Simulation summary

Calculations on Y2Ni2Zn (C2/c) with DFT-r2SCAN yield a ρλ product along the least favorable axis of 27.8 ×10⁻¹⁶ Ω m².
Calculations on hexagonal AuRhO2 (P63/mmc, #194) with DFT-r2SCAN yield an E_above_hull of 58 meV/atom, a cohesive energy Ec of 4.30 eV atom⁻¹, a ρ of 10.85 g cm⁻³ and a formation energy with SOC of -0.658 eV atom⁻¹.
Calculations on a H interstitial defect in rooseveltite (bismuth arsenate) (at the allowed chemical potentials that minimize its formation energy) with r2SCAN with HSE06 band edges yield a formation energy at the VBM for charge state +1 of -2.09 eV, a formation energy at the VBM for charge state 0 of 1.62 eV and a formation energy at the VBM for charge state -1 of 4.96 eV.
With r2SCAN+rVV10, we obtain for Tl3Mn2HfTe6 (C2/m) an absolute local spin moment on Mn including SOC of 4.37 Bohr magnetons and a net μ_spin (SOC) of 9.28 μB per formula unit.
With DFT-r2SCAN, we obtain for CaLaRh2In4 (Amm2) a C44 of 18.8 GPa, a C55 of 40.2 GPa and a C66 of 60.8 GPa.
With r2SCAN shifted to the HSE06 gap, we obtain for Bi2ScRhO6 (P21/c) a long-wavelength limit of the optical refractive index n∞ of 2.52, a high-frequency dielectric constant of 6.34, a RI at 589 nm of 2.64, an optical birefringence (λ → ∞) of 0.036, a birefringence at 589 nm of 0.049 and a νd of 16.
Calculations on rhombohedral Sr2PdCu (R3m, #160) (biaxial ε∥ = -3%, (11-20) plane) with DFT-HSE06 yield a computed band gap of 0.00 eV.
Calculations on tetragonal MgPdPt4As (P4/mmm, #123) with DFT-r2SCAN yield an interband imaginary permittivity ε″ at 0.5 eV of 24, an interband imaginary permittivity ε″ at 0.75 eV of 29, an interband imaginary permittivity ε″ at 1 eV of 39, an interband imaginary permittivity ε″ at 1.25 eV of 49, an interband imaginary permittivity ε″ at 1.5 eV of 38 and an interband imaginary permittivity ε″ at 2 eV of 34.